Calculated properties

tetragonal YFeGa [P4/nmm], +2% biaxial strain in the (110) plane by WC -> density of states within about 0.2 eV of the Fermi level 0.745 states/eV per atom, energy relative to the unstrained cell 8.371 meV/atom, mean in-plane stress, positive in tension 3.383 GPa
melt-quenched amorphous Nb–O (28.6 at.% Nb and 71.4 at.% O), aluminum on the niobium site (Al(Nb)) by hybrid DFT (HSE06) (remark: this method missed its lab check; a learned potential made the glass) -> standard deviation over sites of the vertical level above valence band (charge -1 to -2) 0.34 eV
monoclinic Ca2Cu(PO4)2 [C2/m] by DFT (r2SCAN) -> energy above hull 7 meV/atom, cohesive energy 5.54 eV/atom, density 3.33 g/cm³
Y5CdTe4 [I4/m], (001) surface by r2SCAN+rVV10 -> surface energy 0.69 J/m2
orthorhombic CaPd5Ga2 [Immm] by DFT (r2SCAN) -> resistivity times mean free path along worst axis 26.4 ×10⁻¹⁶ Ω m²
trigonal CoInTeO6 [P312], at 300 K by r2SCAN+U -> frequency below which heat is carried (50%) 85 cm-1, frequency below which heat is carried (90%) 190 cm-1
Mo2P [P21/m] by DFT (r2SCAN) -> field gradient Vzz (P) 1.13 ×10²¹ V/m², field gradient's asymmetry (P) 0.96
monoclinic Ba8Ca3 [C2/m] by DFT (r2SCAN) (remark: metallic, and in good metals electrons carry most of the heat) -> bulk over shear modulus 1.64, longitudinal sound speed 2.35 km/s, transverse sound speed 1.36 km/s, mean sound speed 1.51 km/s, Debye temperature 116 K, minimum lattice thermal conductivity 0.19 W/(m K)
monoclinic Cu6Zn5Ge [P2/m], (001) surface, 6.4 Å film by DFT (LDA) -> calculated band gap 0.00 eV
tetragonal Zn2SeS [P-4m2] by DFT (r2SCAN) -> specific heat at 300 K 0.385 J/(g K)
monoclinic TiAs2O7 [C2/c] by hybrid DFT (HSE06) -> electronic permittivity 3.69, refractive index 1.92, birefringence 0.097, reflectance below the gap 0.100, electronic polarisability 14.3 Å³ per formula unit
tetragonal BaAuSi2Ge [I4mm] by DFT (r2SCAN) -> density 7.151 g/cm³, mean distance to the nearest neighbour 2.720 Å, lattice constant a 4.565 Å, lattice constant c 10.32 Å, mean distance from the Si site to its 4 nearest neighbours 2.577 Å